First-principles data

When AlC$_2$SnV$_4$ [P$\bar{6}$m2] is calculated with r²SCAN, the mean interband ε2 from 800 to 2500 nm is 33.

When electrons in CaSe$_3$Sr$_2$ [P$\bar{3}$m1] is calculated with r2SCAN + spin-orbit coupling, the Seebeck coefficient at 900 K (doping 1e+18 per cm³) is -636 μV/K, the Seebeck coefficient at 900 K (doping 1e+19 per cm³) is -438 μV/K, the Seebeck coefficient at 900 K (doping 1e+20 per cm³) is -245 μV/K and the Seebeck coefficient at 900 K (doping 1e+21 per cm³) is -86 μV/K.

We ran r²SCAN on La$_8$Nb$_7$O$_{22}$(110) surface [Ccc2] (outermost layer O, subsurface LaNbO$_2$) and found that its work function is 2.1 eV.

We ran r²SCAN on PtSe [P4$_2$/m] (remark: without LO-TO splitting) and found that its top optical phonon is 269 cm⁻¹.